Calculated properties

r2SCAN predicts that Ba2CuO2F (space group R-3m) has a mean on site force constant (Ba) of 100 N/m, a mean on site force constant (Cu) of 207 N/m, a mean on site force constant (O) of 156 N/m and a mean on site force constant (F) of 29 N/m.
r2SCAN gives CuAl (space group Pmma) a mean on site force constant (Cu) of 87 N/m and a mean on site force constant (Al) of 126 N/m.
r2SCAN+U gives tetragonal YCrO₄ (space group I4₁22) a mean on site force constant (Y) of 197 N/m, a mean on site force constant (Cr) of 732 N/m and a mean on site force constant (O) of 230 N/m.
r2SCAN predicts that rhombohedral K₃Cu₃As₂ (space group R-3m) has a mean on site force constant (K) of 31 N/m, a mean on site force constant (Cu) of 78 N/m and a mean on site force constant (As) of 129 N/m.
r2SCAN gives triclinic Na₂CaP₂O₇ (space group P-1) a mean on site force constant (Na) of 47 N/m, a mean on site force constant (Ca) of 141 N/m, a mean on site force constant (P) of 1033 N/m and a mean on site force constant (O) of 348 N/m.
r2SCAN+rVV10 gives hexagonal BaO (space group P6₃/mmc) a mean on site force constant (Ba) of 103 N/m and a mean on site force constant (O) of 68 N/m.
r2SCAN gives tetragonal NaAlSe₂ (space group I4/mcm) a mean on site force constant (Na) of 17 N/m, a mean on site force constant (Al) of 170 N/m and a mean on site force constant (Se) of 117 N/m.
r2SCAN gives monoclinic GaVO₄ (space group C2/m) a mean on site force constant (Ga) of 284 N/m, a mean on site force constant (V) of 600 N/m and a mean on site force constant (O) of 257 N/m.
r2SCAN predicts that tetragonal BeCdSn₂P₄ (space group I-4) has a mean on site force constant (Be) of 110 N/m, a mean on site force constant (Cd) of 108 N/m, a mean on site force constant (Sn) of 186 N/m and a mean on site force constant (P) of 168 N/m.
r2SCAN predicts that monoclinic Gd₂WO₆ (space group P2/c) has a mean on site force constant (Gd) of 218 N/m, a mean on site force constant (W) of 667 N/m and a mean on site force constant (O) of 216 N/m.
r2SCAN+rVV10 gives antifluorite K₂Se (space group Fm-3m) a mean on site force constant (K) of 31 N/m and a mean on site force constant (Se) of 48 N/m.
r2SCAN+U gives tetragonal Ba₂CoSi₂O₇ (space group P-42₁m) a mean on site force constant (Ba) of 108 N/m, a mean on site force constant (Co) of 191 N/m, a mean on site force constant (Si) of 723 N/m and a mean on site force constant (O) of 276 N/m.
r2SCAN gives BaMg2Ge2 (space group I4/mmm) a mean on site force constant (Ba) of 59 N/m, a mean on site force constant (Mg) of 71 N/m and a mean on site force constant (Ge) of 82 N/m.
r2SCAN predicts that orthorhombic NaAlP₂S₆ (space group Fdd2) has a mean on site force constant (Na) of 30 N/m, a mean on site force constant (Al) of 132 N/m, a mean on site force constant (P) of 391 N/m and a mean on site force constant (S) of 160 N/m.
r2SCAN+rVV10 predicts that monoclinic InAl₂Sb₃ (space group Cc) has a mean on site force constant (In) of 117 N/m, a mean on site force constant (Al) of 130 N/m and a mean on site force constant (Sb) of 142 N/m.
r2SCAN predicts that tetragonal MgHfWO₆ (space group P4₂nm) has a mean on site force constant (Mg) of 146 N/m, a mean on site force constant (Hf) of 346 N/m, a mean on site force constant (W) of 603 N/m and a mean on site force constant (O) of 236 N/m.
r2SCAN gives BaRu6O12 (space group P4/n) a mean on site force constant (Ba) of 54 N/m, a mean on site force constant (Ru) of 438 N/m and a mean on site force constant (O) of 226 N/m.
r2SCAN+rVV10 gives monoclinic Sn(NH₂)₂F₂ (space group C2/m) a mean on site force constant (Sn) of 436 N/m, a mean on site force constant (N) of 651 N/m, a mean on site force constant (H) of 259 N/m and a mean on site force constant (F) of 104 N/m.
r2SCAN predicts that trigonal Sr₆Ru₃O₁₄ (space group P3) has a mean on site force constant (Sr) of 117 N/m, a mean on site force constant (Ru) of 558 N/m and a mean on site force constant (O) of 172 N/m.
r2SCAN predicts that PtIn6Si2O9 (space group Fm-3m) has a mean on site force constant (Pt) of 302 N/m, a mean on site force constant (In) of 160 N/m, a mean on site force constant (Si) of 668 N/m and a mean on site force constant (O) of 235 N/m.
r2SCAN predicts that monoclinic LiBeN (space group P2₁/c) has a mean on site force constant (Li) of 78 N/m, a mean on site force constant (Be) of 274 N/m and a mean on site force constant (N) of 304 N/m.
r2SCAN gives cubic Laves phase LaAl2 (space group Fd-3m) a mean on site force constant (La) of 86 N/m and a mean on site force constant (Al) of 77 N/m.
r2SCAN gives triclinic Y₂Cu(SO₄)₂(TeO₃)₂ (space group P-1) a mean on site force constant (Y) of 200 N/m, a mean on site force constant (Cu) of 206 N/m, a mean on site force constant (Te) of 462 N/m, a mean on site force constant (S) of 1230 N/m and a mean on site force constant (O) of 301 N/m.
r2SCAN predicts that hexagonal LaCuIn (space group P-62m) has a mean on site force constant (La) of 79 N/m, a mean on site force constant (Cu) of 49 N/m and a mean on site force constant (In) of 79 N/m.
r2SCAN+rVV10 gives AgInGa4Te8 (space group C2) a mean on site force constant (Ag) of 58 N/m, a mean on site force constant (In) of 111 N/m, a mean on site force constant (Ga) of 123 N/m and a mean on site force constant (Te) of 108 N/m.
r2SCAN predicts that monoclinic Na₂MgSiO₄ (space group Pc) has a mean on site force constant (Na) of 65 N/m, a mean on site force constant (Mg) of 235 N/m, a mean on site force constant (Si) of 730 N/m and a mean on site force constant (O) of 282 N/m.
r2SCAN+rVV10 predicts that triclinic C₅H₆O₄ (space group P-1) has a mean on site force constant (C) of 838 N/m, a mean on site force constant (H) of 220 N/m and a mean on site force constant (O) of 498 N/m.
r2SCAN gives Heusler Ni₂NbGa a mean on site force constant (Ni) of 63 N/m, a mean on site force constant (Nb) of 189 N/m and a mean on site force constant (Ga) of 131 N/m.
r2SCAN+U gives LuNiO3 (space group P21/c) a mean on site force constant (Lu) of 221 N/m, a mean on site force constant (Ni) of 373 N/m and a mean on site force constant (O) of 192 N/m.
r2SCAN gives PdSnS (space group Pca21) a mean on site force constant (Pd) of 169 N/m, a mean on site force constant (Sn) of 150 N/m and a mean on site force constant (S) of 135 N/m.
r2SCAN predicts that hexagonal Ba₃TmRu₂O₉ (space group P6₃/mmc) has a mean on site force constant (Ba) of 81 N/m, a mean on site force constant (Tm) of 266 N/m, a mean on site force constant (Ru) of 559 N/m and a mean on site force constant (O) of 172 N/m.
r2SCAN predicts that rhombohedral Na₃AuS₂ (space group R-3c) has a mean on site force constant (Na) of 35 N/m, a mean on site force constant (Au) of 144 N/m and a mean on site force constant (S) of 106 N/m.